| Crystal | Method | Remark | Result |
|---|---|---|---|
| pyrochlore Lu$_2$Pt$_2$O$_7$ | HSE06 hybrid DFT | - | net magnetic moment μ 0.00 Bohr magnetons per atom |
| VZr/a-Al$_2$O$_3$ interface | r2SCAN with HSE06 band edges | a learned potential made the glass; doubtful | p-type Schottky barrier height 4.65 eV |